Crystal, Space group, Method, Cell volume V [Å³], Number of formula units Z
RuCu₃, I4/mmm, PET-MAD-S 1.6 (machine-learned potential), 96.88, 2
BaLa2Cr2TiO9, Cmmm, r²SCAN+U, 360.9, 2